Calculated properties

* zircon-type praseodymium chromate(V): r2SCAN+U (remark: has imaginary modes; without LO-TO splitting) highest phonon wavenumber at q = 0 (without LO–TO splitting) 879 cm^-1
* BAsO3 (P21/c): r2SCAN+rVV10 d_interlayer (bulk) 6.19 angstrom, minimum interlayer atom–atom distance 2.82 angstrom
* monoclinic La-Pd-Ga compound La4PdGa (C2/c, #15): r2SCAN number of 4s electrons per gallium atom in filled states 1.2, normalized first moment of the occupied Ga 4s projected density of states about E_F -5.83 eV, number of 4p electrons per gallium atom in filled states 2.1, normalized first moment of the occupied Ga 4p projected density of states about E_F -1.27 eV
* monoclinic Ag3 Br2 S2 (C2/m, #12): r2SCAN abs(C_Q) for Br 53.2 MHz, frequency of the uppermost Br NQR line 26.7 MHz
* monoclinic Ge1 I1 Sb1 Se2 (C2/m, #12): r2SCAN+rVV10 number of 4s electrons per germanium atom in filled states 1.9, occupied Ge 4s band centre relative to the VBM -7.05 eV, number of 4p electrons per germanium atom in filled states 1.9, number of 5s electrons per antimony atom in filled states 1.9, occupied Sb 5s band centre relative to the VBM -9.03 eV, number of 5p electrons per antimony atom in filled states 2.5
* α-BaZn2As2, As vacancy defect, crystallographic site 4c, frac. coords. [0.35, 0.25, 0.04]: r2SCAN with HSE06 band edges (remark: further charges may be stable) ε(+/-) − E_v 0.59 eV, E_c − ε(+/-) 0.19 eV, ε(-/2-) − E_v 0.62 eV, E_c − ε(-/2-) 0.16 eV
* rhombohedral potassium beryllium phosphide (K4BeP2) (R-3m, #166): r2SCAN and r2SCAN+rVV10 static dielectric constant 7.6
* orthorhombic Sc-Zn-Ga compound Sc3Zn9Ga2 (Immm, #71): r2SCAN width of the hyperbolic frequency range 0.00 eV, mean imaginary part of the interband dielectric function from 800 to 2500 nm 44
* orthorhombic Mn-Fe-Co-Ni compound MnFeCo2Ni4 (Pmm2, #25), (001) in-plane biaxial strain of -4.5%: MACE-MPA-0 (machine-learned potential) elastic strain energy 44.91 meV per atom, mean biaxial stress (tension positive) -15.57 GPa
* CdSb-type zinc monoantimonide, (010) surface plane, Zn-terminated, with Sb beneath, from the bulk band edges: r2SCAN surface EA 4.07 eV
* orthorhombic Br2 Cr1 O2 V1 (Pmm2, #25): r2SCAN+U+rVV10 depth of the opposite-spin VBM below the overall VBM 1.13 eV, conduction band edge splitting ΔE_c between spin channels 1.30 eV
* tetragonal Ti-Rh-Pd compound Ti4RhPd (P4/mmm, #123): r2SCAN volume 15.6 A^3/atom
* Ba2Zn5Ge3 (Ibam): r2SCAN real permittivity ε′ at 633 nm 6.0, ε_2 at 633 nm 19
* tetragonal ordered Ta0.5Nb0.5Cr2 (I-4m2, #119): HSE06 calculated E_g 0.00 eV
* monoclinic SrBi2O4(100) grown on L-Mg2NF(001): r2SCAN+rVV10 with HSE06 band edges VBO (SrBi2O4 relative to Mg2NF) -1.16 eV, CBO (SrBi2O4 relative to Mg2NF) -1.30 eV
* monoclinic F4 O2 Te1 Tl2 (C2/m, #12): HSE06 calculated E_g 4.06 eV
* hexagonal niobium gallium tin carbide (Nb4GaSnC2) (P-6m2, #187): r2SCAN carbon electric field gradient (V_zz) 0.07 ×10²¹ V/m², quadrupole asymmetry parameter for carbon 0.00
* trigonal ordered Ba0.5Ca0.5SO4 (P-3m1, #164): r2SCAN bulk modulus 58 GPa
* junction between PbSnO3 and BiScO3 (substrate: PbSnO3(001)): a dielectric-dependent hybrid + SOC (remark: this method failed a lab check: barrier for electrons) CBO (BiScO3 relative to PbSnO3) 0.560 eV
* tetragonal silver copper vanadium telluride (Ag2CuVTe4) (P-42m, #111), (111) surface plane, Ag2Cu-terminated, with 3 Te beneath: r2SCAN+rVV10 electron work function 5.66 eV
* Ba5SrTe6 (C2/m), holes: HSE06 + SOC Seebeck coefficient α for a doping density of 1e+18/cm³ at 900 K 632 μV/K, Seebeck coefficient α for a doping density of 1e+19/cm³ at 900 K 434 μV/K, Seebeck coefficient α for a doping density of 1e+20/cm³ at 900 K 245 μV/K, Seebeck coefficient α for a doping density of 1e+21/cm³ at 900 K 99 μV/K
* skutterudite CoAs3 (Im-3), Se on As's site: r2SCAN with HSE06 band edges (remark: further charges may be stable) ε(+/0) − E_v 0.59 eV, E_c − ε(+/0) 0.02 eV
* triclinic C24H32N2NiO10 (P-1, #2): r2SCAN+rVV10 N magnetic moment 0.04 μB, Ni magnetic moment 1.66 μB
* hcp gallium: PBEsol in-plane ρλ product 5.202 10⁻¹⁶ Ω m², (ρλ)_c 5.136 10⁻¹⁶ Ω m²
* triclinic B6 Ba3 Ge2 O16 (P-1, #2): r2SCAN Froehlich coupling parameter of the electron polaron 3.17, binding energy of the electron polaron 177 meV, polaron-renormalized electron effective mass 1.3 m₀, Fröhlich polaron coupling constant for holes 9.54, ⟨ħω_LO⟩ 53 meV
* antiperovskite Sm3AlC: r2SCAN number of 5d electrons per samarium atom in filled states 2.0, normalized first moment of the occupied Sm 5d projected density of states about E_F -1.58 eV, number of 3p electrons per aluminum atom in filled states 2.5, normalized first moment of the occupied Al 3p projected density of states about E_F -0.88 eV, number of 2p electrons per carbon atom in filled states 3.2, normalized first moment of the occupied C 2p projected density of states about E_F -1.76 eV
* rhombohedral radium protactinium oxide (Ra3PaO6) (R-3, #148): r2SCAN volume 22.0 A^3/atom
* orthorhombic Nb-V-Pd compound Nb5V5Pd2 (Pmma, #51), 2/2 superlattice: PET-OMAD-S (machine-learned potential) bulk modulus 172 GPa
* CdHgZn2Te4 (Cm), +2% uniaxial strain along [100]: Stillinger-Weber (force field) lowest ω_opt(Γ) (< 0 if imaginary) 47.80 cm^-1
* KSr2InBr6 (R3), I substituting for Br (site 1 of 2), 1 in 18: HSE06 calculated largest spacing between adjacent energy levels near the Fermi level 4.422 eV, calculated E_gap (HOMO-LUMO) 4.422 eV
* triclinic C2 Li1 Mn1 O6 (P-1, #2): r2SCAN+U electron effective mass for density of states calculations 12 m₀, effective conduction band density of states (300 K) 1.1e+21 per cm³, E(next same-spin CB) − E(lowest CB) 1.99 eV, m_h 11 m₀, density of states effective mass of holes 15 m₀, N_V (300 K) 1.5e+21 per cm³
* Sc2Ni2Ge (C2/c): r2SCAN abs(C_Q) for Ni 17.8 MHz, frequency of the uppermost Ni NQR line 8.97 MHz, germanium electric field gradient (V_zz) -3.41 ×10²¹ V/m², quadrupole asymmetry parameter for germanium 0.10, abs(C_Q) for Ge 16.2 MHz, frequency of the uppermost Ge NQR line 2.69 MHz